Simulation summary

[r2SCAN+rVV10] monoclinic GaAgGe₂Se₆ [Cc]: Ag 4d electron count per atom (filled states) = 9.9, occupied Ag 4d band centre relative to the VBM = -2.90 eV, Ga 4s electron count per atom (filled states) = 1.0, occupied Ga 4s band centre relative to the VBM = -7.22 eV, Ga 4p electron count per atom (filled states) = 1.7, Ge 4s electron count per atom (filled states) = 1.3
[DFT-r2SCAN] rhombohedral TaAg₆F₁₂ [R3̄]: Ag 4d electron count per atom (filled states) = 9.8, normalized first moment of the occupied Ag 4d projected density of states about EF = -1.43 eV, Ta 5d electron count per atom (filled states) = 2.0, normalized first moment of the occupied Ta 5d projected density of states about EF = -7.01 eV, F 2p electron count per atom (filled states) = 5.6, normalized first moment of the occupied F 2p projected density of states about EF = -4.80 eV
[DFT-r2SCAN] Sr3PtCu [P21/m]: Pt 5d electron count per atom (filled states) = 9.5, normalized first moment of the occupied Pt 5d projected density of states about EF = -3.00 eV, Cu 3d electron count per atom (filled states) = 9.9, normalized first moment of the occupied Cu 3d projected density of states about EF = -2.81 eV
[DFT-r2SCAN] tetragonal Ga₄Rh₂Ru [I4/mmm]: Ru 4d electron count per atom (filled states) = 7.5, normalized first moment of the occupied Ru 4d projected density of states about EF = -2.71 eV, Rh 4d electron count per atom (filled states) = 8.4, normalized first moment of the occupied Rh 4d projected density of states about EF = -3.14 eV, Ga 4s electron count per atom (filled states) = 1.0, normalized first moment of the occupied Ga 4s projected density of states about EF = -7.76 eV
[r2SCAN+rVV10] trigonal BaCs₃Ge₂Br₉ [P3̄m1]: Cs 5p electron count per atom (filled states) = 6.0, occupied Cs 5p band centre relative to the VBM = -8.20 eV, Ba 5p electron count per atom (filled states) = 6.0, occupied Ba 5p band centre relative to the VBM = -12.53 eV, Ge 4s electron count per atom (filled states) = 1.9, occupied Ge 4s band centre relative to the VBM = -6.54 eV
[DFT-r2SCAN] La2ScAl [P4mm]: Al 3p electron count per atom (filled states) = 2.2, normalized first moment of the occupied Al 3p projected density of states about EF = -1.79 eV
[DFT-r2SCAN] tetragonal AlCuNi₆ [P4/mmm]: Ni 3d electron count per atom (filled states) = 8.9, normalized first moment of the occupied Ni 3d projected density of states about EF = -2.02 eV, Cu 3d electron count per atom (filled states) = 9.7, normalized first moment of the occupied Cu 3d projected density of states about EF = -3.07 eV, Al 3p electron count per atom (filled states) = 2.5, normalized first moment of the occupied Al 3p projected density of states about EF = -4.34 eV
[DFT-r2SCAN] rhombohedral TiIn₂MgO₆ [R3]: In 5s electron count per atom (filled states) = 0.5, occupied In 5s band centre relative to the VBM = -4.67 eV, In 5p electron count per atom (filled states) = 0.7, occupied In 5p band centre relative to the VBM = -3.02 eV, Ti 3d electron count per atom (filled states) = 1.9, occupied Ti 3d band centre relative to the VBM = -2.92 eV
[r2SCAN+rVV10] cubic AcNaFr₂Br₆ [Fm3̄m]: Ac 6d electron count per atom (filled states) = 1.7, Ac 5f electron count per atom (filled states) = 0.5, occupied Ac 5f band centre relative to the VBM = -0.63 eV, Br 4p electron count per atom (filled states) = 5.5, occupied Br 4p band centre relative to the VBM = -0.86 eV
[r2SCAN+U+rVV10] K2SrMnBr6 [P21/c]: K 3p electron count per atom (filled states) = 6.0, occupied K 3p band centre relative to the VBM = -12.02 eV, Mn 3d electron count per atom (filled states) = 5.2, occupied Mn 3d band centre relative to the VBM = -2.94 eV, Br 4p electron count per atom (filled states) = 5.7, occupied Br 4p band centre relative to the VBM = -1.36 eV
[r2SCAN+rVV10] triclinic Li₂Cs₂SiS₄ [P1̄]: Cs 5p electron count per atom (filled states) = 6.0, occupied Cs 5p band centre relative to the VBM = -7.64 eV, Si 3p electron count per atom (filled states) = 2.2, S 3p electron count per atom (filled states) = 5.1, occupied S 3p band centre relative to the VBM = -1.56 eV
[DFT-r2SCAN] ScInF4 [C2/c]: Sc 3d electron count per atom (filled states) = 1.0, occupied Sc 3d band centre relative to the VBM = -6.05 eV, In 5s electron count per atom (filled states) = 1.8, occupied In 5s band centre relative to the VBM = -1.79 eV, In 5p electron count per atom (filled states) = 0.5, occupied In 5p band centre relative to the VBM = -3.98 eV